Calculated properties

Crystal, Space group, Functional, Result
GaIn3P3Sb, "Amm2, no. 38", GGA-PBEsol, cell volume 417.4 Å³; number of formula units Z 2; volume per atom 26.09 Å³
spinel In2CaS4, -, r²SCAN, cell volume 1390 Å³; number of atoms in the cell 56
GaIn6ScN8, "P3m1, no. 156", GGA-PBEsol, cell volume (16 atoms) 237.1 Å³
Nb3CeO9, "Pmmm, no. 47", r²SCAN, cell volume (26 atoms) 365.0 Å³
Mg4SnSe5, Imm2, PET-OMat-S (machine-learned potential), cell volume (Z = 2) 580.5 Å³
TiSiC2, "P3m1, no. 156", GGA-PBEsol, cell volume (Z = 1) 45.90 Å³
CoIrW2, "I4/mmm, no. 139", r²SCAN, cell volume (Z = 2) 111.5 Å³
MnAl2Si, P63/mmc, OFR2, cell volume 108.2 Å³; number of atoms in the cell 8
HfPbF8, "I-4m2, no. 119", r2SCAN+rVV10, cell volume (20 atoms) 245.2 Å³; volume per atom 12.26 Å³
AlInGaZr, "Pmmm, no. 47", r²SCAN, cell volume 75.74 Å³; number of formula units Z 1
HfSrP2, "I-42d, no. 122", r²SCAN, cell volume (16 atoms) 446.2 Å³
CsKMnO3, Cmcm, PBE+U, cell volume (24 atoms) 436.8 Å³; volume per atom 18.20 Å³
CuBa8Si16, "Pm, no. 6", r²SCAN, cell volume (25 atoms) 720.8 Å³
In2Zr3N2, "R-3m, no. 166", r²SCAN, cell volume (hexagonal axes) 355.3 Å³; number of atoms in the cell 21
PdPt2Te6, "P-31m, no. 162", rVV10, cell volume (9 atoms) 238.2 Å³
Ca2SrBaO2Se2, "P3m1, no. 156", HSE, cell volume 210.3 Å³; number of formula units Z 1
BeMnBaAs2, "P4/nmm, no. 129", r2SCAN+rVV10, cell volume (Z = 2) 212.1 Å³
Pb2TiBiSe6, R-3, PET-OMat-S (machine-learned potential), "cell volume (hexagonal axes, 30 atoms) 872.8 Å³"
ZnTiZr4, "P4/mmm, no. 123", r²SCAN, cell volume (Z = 1) 125.6 Å³
Ba5Sb2OTe, "P4/mmm, no. 123", HSE, cell volume (Z = 1) 346.9 Å³
AlBeAgO3, "P3m1, no. 156", r²SCAN, cell volume (6 atoms) 57.36 Å³; volume per atom 9.560 Å³
Sr3BaO4, "Pm-3m, no. 221", GGA-PBEsol, cell volume 143.1 Å³; number of atoms in the cell 8
PuNbO6, R-3, r²SCAN, cell volume (hexagonal axes) 344.6 Å³; number of atoms in the cell 24
Ca2Zn2In, Immm, HSE, cell volume 250.2 Å³; number of formula units Z 2
HgAgN, "P-6m2, no. 187", DFT-LDA, cell volume 53.28 Å³; number of atoms in the cell 3
TiNb5C4, C2/m, r²SCAN, cell volume 257.2 Å³; number of formula units Z 2; volume per atom 12.86 Å³
Sr2PtCo3, R-3m, r²SCAN, cell volume (hexagonal axes) 330.2 Å³; number of formula units Z 3; volume per atom 18.34 Å³
NbPt2Zn, P4/mmm, r²SCAN, cell volume 60.64 Å³; number of formula units Z 1
Ac2O3, "P-3m1, no. 164", GGA-PBEsol, cell volume 89.01 Å³; number of formula units Z 1; volume per atom 17.80 Å³
Ce2GeCl2, "P-3m1, no. 164", rev-vdW-DF2, cell volume (Z = 1) 139.3 Å³
Zn2Ni4Sc3, "C2/m, no. 12", GGA-PBEsol, cell volume 258.2 Å³; number of formula units Z 2; volume per atom 14.34 Å³
Fe2Ni2Co, "R3m, no. 160", GGA-PBEsol, "cell volume (hexagonal axes, Z = 3) 160.6 Å³"